Q: What does r2SCAN meta-GGA give for Hf₄MnIn in C2/c?
A: The magnetic moment per atom is 0.00 μB/atom.

Q: What does r2SCAN meta-GGA give for K₂PuAs₂O₆ in C2/m?
A: The magnetic moment per atom is 0.36 μB/atom.

Q: What does r2SCAN meta-GGA give for CdZn3S4 in I-42m?
A: The magnetic moment per atom is 0.00 μB/atom.

Task: estimate the r2SCAN+U result for Sc₂VMoO₆ in R3.
Answer: magnetic moment per atom 0.00 μB/atom

Task: estimate the r2SCAN+rVV10 result for Rb8Rh3O8 in C2/m.
Answer: magnetic moment per atom 0.12 μB/atom

Q: What does r2SCANh give for Ag₂CuRuO₄ in P2/m (remark: the magnetic order is undecided)?
A: The magnetic moment per atom is 0.00 μB/atom.

Q: What does r2SCAN meta-GGA give for Zr2Ru5Si3 in R-3m?
A: The magnetic moment per atom is 0.00 μB/atom.

Task: estimate the r2SCAN meta-GGA result for MnS in Amm2.
Answer: magnetic moment per atom 0.00 μB/atom

Task: estimate the r2SCAN meta-GGA result for Zr8N7 in C2/m.
Answer: magnetic moment per atom 0.00 μB/atom

Q: What does r2SCAN+U give for Ca₂YFe₄SbO₁₂ in P-1?
A: The magnetic moment per atom is 0.50 μB/atom.

Q: What does DFT (PBE) give for FeB-type titanium monoboride?
A: The magnetic moment per atom is 0.00 μB/atom.

Task: estimate the r2SCAN meta-GGA result for gold in P-3c1.
Answer: magnetic moment per atom 0.00 μB/atom

Q: What does r2SCAN meta-GGA give for TlMnCrS₃ in P2₁/m?
A: The magnetic moment per atom is 0.00 μB/atom.

Task: estimate the r2SCAN meta-GGA result for Ni₂FeO₄ in Fd-3m.
Answer: magnetic moment per atom 0.29 μB/atom

Q: What does r2SCAN meta-GGA give for RaLaCuO₂(BO₃) in P4bm?
A: The magnetic moment per atom is 0.00 μB/atom.

Task: estimate the r2SCAN meta-GGA result for Ti₂CuAu₂ in C2/m.
Answer: magnetic moment per atom 0.00 μB/atom

Q: What does r2SCAN+U give for Cr2P5O16 in P2/c?
A: The magnetic moment per atom is 0.22 μB/atom.

Q: What does r2SCAN meta-GGA give for MnAl₂Si in P6₃/mmc?
A: The magnetic moment per atom is 0.00 μB/atom.

Q: What does r2SCAN meta-GGA give for beta-Ga2O3 in C2/m?
A: The magnetic moment per atom is 0.00 μB/atom.

Q: What does TASK give for Li4IrO4 in I4/m (remark: not the ground state)?
A: The magnetic moment per atom is 0.33 μB/atom.

Task: estimate the Hartree-Fock result for ScVO3 in Pnma (-0.5% uniaxial strain along [010]).
Answer: magnetic moment per atom 0.40 μB/atom

Q: What does r2SCAN meta-GGA give for MnCrSe₂ in C2/m?
A: The magnetic moment per atom is 0.00 μB/atom.

Q: What does r2SCAN meta-GGA give for Zr₂FeZn₃ in P6₃/mmc?
A: The magnetic moment per atom is 0.04 μB/atom.

Q: What does r2SCAN+U give for BaMnO(BO₃) in Pnma?
A: The magnetic moment per atom is 0.57 μB/atom.